First-principles data

Ag2Br2F [Pnma] by r2SCAN => bulk resistivity times mean free path along the axis where the product is largest 93.4 ×10⁻¹⁶ Ω m²
ScZrFeCo [P4mm] by r2SCAN => bulk resistivity times mean free path along the axis where the product is largest 26.9 ×10⁻¹⁶ Ω m², current spin polarisation P 8 %
La2Pd6Ga [R-3m] by r2SCAN => bulk resistivity times mean free path along the axis where the product is largest 25.5 ×10⁻¹⁶ Ω m²
Sr2CuAu4Al3 [P-4m2] by r2SCAN => bulk resistivity times mean free path along the axis where the product is largest 27.3 ×10⁻¹⁶ Ω m²